At the GGA-PBE level, B2SbAs (No. 115) shows a unit cell volume of 64.15 Å³ and a number of atoms in the cell of 4. According to HSE, Hf2InC (hafnium indium carbide) (No. 166) has a cell volume V (hexagonal axes) of 211.6 Å³, a number of atoms in the cell of 12 and a volume per atom of 17.63 Å³. At the SevenNet-0 (machine-learned potential) level, MgCdS2 (R3m) shows a volume of the unit cell (hexagonal axes) of 592.4 Å³ and a number of atoms in the cell of 24. At the r²SCAN level, La2Zr4Ti2N9 (No. 12) shows a cell volume of 456.3 Å³, a number of atoms in the cell of 34 and a volume per atom of 13.42 Å³. According to r²SCAN, La3Lu5O12 (No. 6) has a unit cell volume of 285.0 Å³ and a number of formula units Z of 1. According to DFT-LDA, CdSnGeZnO4 (No. 6) has a volume of the unit cell of 109.0 Å³, a number of formula units Z of 1 and a volume per atom of 13.62 Å³. At the r²SCAN level, LuSeO3F (P21/m) shows a volume of the unit cell (Z = 2) of 191.6 Å³ and a volume per atom of 15.96 Å³. According to HSE, Co2Fe3 (No. 12) has a unit cell volume of 119.0 Å³ and a number of atoms in the cell of 10. At the GGA-PBEsol level, Pb2SnSeS2 (No. 15) shows a cell volume V (24 atoms) of 622.9 Å³. According to GGA-PBEsol, MgY2Ni (No. 65) has a unit-cell volume of 181.9 Å³ and a number of formula units Z of 2. At the GGA-PBEsol level, Ga2PAs (Pmn21) shows a volume of the unit cell of 170.6 Å³ and a number of formula units Z of 2. At the GGA-PBE level, MnFePt3Ni3 (No. 99) shows a unit cell volume (Z = 1) of 106.3 Å³. According to DFT-LDA, GaS (gallium(II) sulfide) (No. 187) has a cell volume V of 165.8 Å³ and a number of atoms in the cell of 8. According to mBEEF, Al3PAsSb (C2221) has a cell volume V (24 atoms) of 573.5 Å³. At the HSE level, Ta4Nb2C5N (No. 8) shows a unit cell volume (Z = 2) of 270.6 Å³. At the PET-OMat-S (machine-learned potential) level, CoGe2 (C2/m) shows a unit cell volume (Z = 4) of 177.0 Å³ and a volume per atom of 14.75 Å³.